With r2SCAN, we obtain for NbZn$_2$Ga (P4/mmm) a bulk modulus of 140 GPa.
Calculations on Ba3Al2Sb4 (Pnma) with r²SCAN+rVV10 yield an elastic stiffness C44 of 16.0 GPa, an elastic stiffness C55 of 26.4 GPa and an elastic stiffness C66 of 19.0 GPa.
Calculations on a Zr$_5$Te$_6$ (10$\bar{1}$0) [P$\bar{3}$m1]/NaYS$_2$ (0001) [R$\bar{3}$m] Schottky contact with r²SCAN+rVV10 with HSE06 band edges (remark: this method failed a lab check: a barrier's change between two metals on one substrate) yield a Schottky barrier Φ$_n$ of 2.41 eV and a Schottky barrier Φ$_p$ of 0.773 eV.
With r²SCAN+rVV10, we obtain for NaPb$_2$GaI$_6$ (R3) a volume of 40.7 A^3/atom.
Calculations on monoclinic cesium barium uranium sulfide Cs2Ba2US6 (C2/m, #12) (at T = 600 K) with r²SCAN+rVV10 yield a lattice thermal conductivity along the a axis of 0.73 W/m-K, a lattice contribution to the b-axis thermal conductivity of 0.71 W/m-K and a lattice thermal conductivity along the c axis of 0.54 W/m-K.
With r2SCAN, we obtain for PdCu$_5$Au$_6$ (Cmmm) a volume of 14.8 A^3/atom.
Calculations on NiNb$_4$S$_8$ (P6$_3$/mmc) with r2SCAN yield a modulus of rigidity (G) of 57.9 GPa, an E of 140 GPa, a Poisson's ratio ν of 0.21, a crystal density of 4.91 g/cm³, a bulk modulus B of 74.8 GPa and an A^U of 0.58.
With r²SCAN+U, we obtain for MgCrP2O7 (C2) a Néel temperature of 4.8 K, a mean-field transition temperature T$_{MF}$ of 6.6 K, a Weiss constant θ of 2.9 K, a spin-wave bandwidth of 1.5 meV, a spin-wave velocity v$_{sw}$ (maximum) of 0.31 km/s and a minimum spin-wave velocity of 0.11 km/s.
Calculations on SnMgSe$_2$ (P6$_3$mc) with rVV10 (remark: without LO-TO splitting) yield a highest optical phonon frequency at Γ of 293 1/cm.
With r²SCAN+rVV10, we obtain for LuRh$_2$ (100) [Fd$\bar{3}$m] on top of TlF (100) [Pbcm] (remark: this method failed a lab check: work of separation) a work of separation of 1.42 J/m2.
Calculations on TiMn6Si6 (P6/mmm) with r2SCAN yield a largest local spin moment inside an integration sphere of 2.19 Bohr magnetons.
Calculations on SnNb$_5$Se$_8$ (C2/m) with r2SCAN (remark: metallic, and in good metals electrons carry most of the heat) yield a B/G of 2.14, a longitudinal sound velocity of 4.11 km/s, a shear-wave speed c$_s$ of 2.21 km/s, a mean acoustic wave velocity of 2.47 km/s, a Debye temperature (Θ$_D$) of 266 K and a theoretical minimum κ$_L$ of 0.62 W/m-K.
Calculations on Sc$_6$Sn$_2$C (Fm$\bar{3}$m) with r2SCAN yield an elastic stiffness C11 of 106 GPa, an elastic stiffness C12 of 70.0 GPa and an elastic stiffness C44 of 60.3 GPa.
Calculations on Ba$_3$MgRe$_2$N$_6$ (P$\bar{3}$m1) with r2SCAN yield an electron effective mass m* of 0.90 m_0.
Calculations on Cs$_3$RbCl$_4$ (Cmmm) with HSE06 yield a calculated E$_g$ (direct) of 6.139 eV.
Calculations on La vacancy in La4Al2O9 (P21/c) (site 4e at 0.17 0.63 0.57) with r²SCAN with HSE06 band edges (remark: further charges may be stable) yield a (0/−3) CTL above the VBM of 1.79 eV and a (0/−3) CTL below the CBM of 3.92 eV.
Calculations on CoPd$_3$ (P6$_3$/mmc) with LDA yield a calculated bandgap of 0.00 eV.
With r2SCAN, we obtain for Ba$_2$PdAg (P2$_1$/m) a DOS(E$_F$) of 0.61 per eV per atom.
Calculations on a Ti dopant on a Hf site adjacent to an O vacancy defect in monoclinic HfO$_2$ (P2$_1$/c) with HSE06 yield an E$_{bind}$ (positive if bound) for Fermi level at the host's own trapped hole's level of 0.31 eV, an E$_{bind}$ (positive if bound) for E$_F$ at midgap of 0.51 eV, an E$_{bind}$ (positive if bound) for E$_F$ at the CBM of -0.14 eV and an E$_{bind}$ (positive if bound) for neutral pair from neutral constituents of 0.91 eV.
With r²SCAN+rVV10, we obtain for α-MoB-structured WB (112) covered by Re (0001) a work of separation of 5.05 J/m2, a metal–substrate work of adhesion W$_a$ (not exceeding 2σ_metal) of 5.05 J/m2, a wetting angle of 55 degrees and an interfacial separation of 1.63 Å.
Calculations on TiFe$_2$Rh (F$\bar{4}$3m) with r2SCAN yield a bare Drude plasma energy of 3.33 eV, a position of the lowest plasmon resonance of 12.11 eV, an α$_s$ (opaque sample) of 39 %, a VLT (10 nm film) of 17 % and an average imaginary part of the interband relative permittivity (800–2500 nm) of 47.
Calculations on Nd on Mo's site in RbNdMo2O8 (Pbcn) with r²SCAN with HSE06 band edges yield a luminescence band width at 300 K for capture of a hole by the defect with charge -1 of 0.79 eV.
Calculations on LiPtBr$_4$ (P2$_1$/c) with r²SCAN+rVV10 yield a magnetization M of 0.00 Bohr magnetons per atom.
Calculations on Ni$_2$Mn$_3$Fe(PO$_4$)$_6$ (P1) with HSE06 yield a largest unsigned sphere-projected magnetic moment among iron sites of 4.04 Bohr magnetons, a largest unsigned sphere-projected magnetic moment among manganese sites of 3.29 Bohr magnetons and a largest unsigned sphere-projected magnetic moment among nickel sites of 1.76 Bohr magnetons.
Calculations on BaAlSi$_5$O$_2$N$_7$ (P1) with HSE06 (remark: without LO-TO splitting) yield a highest optical phonon frequency at Γ of 1140 1/cm.
Calculations on ThCr2Si2-type BaPd2As2 (I4/mmm) with LDA yield an average DOS within approximately ±0.2 eV of the Fermi level of 0.432 states/eV per atom.
With r2SCAN, we obtain for Y$_5$Ge$_3$ on an AlAs (001) substrate an interface energy per unit area of -0.15 J/m2.
With r2SCAN, we obtain for SrMgSn(PO4)2 (P-1) an electron effective mass m* of 2.30 m_0.
With r²SCAN with HSE06 band edges, we obtain for a Si dopant on a B site in Ag$_3$BO$_3$ (R$\bar{3}$c) (in equilibrium with the phases into which the crystal would decompose) an energy of defect formation with the Fermi level at the gap centre of 2.80 eV.
Calculations on MnIn$_5$Br$_8$ (R3m) with r²SCAN+U+rVV10 yield a magnetisation μ$_{0M}$ of 0.095 T.
With r2SCAN, we obtain for Ti$_2$TaNbAl$_{11}$Hg (P4/mmm) an average DOS within approximately ±0.4 eV of the Fermi level of 0.399 states/eV per atom.
Calculations on Tb$_3$Cu$_4$Si$_4$ (Immm) with r2SCAN yield a position of the reflectivity dip of 550 nm and a reflectance at the dip minimum of 45 %.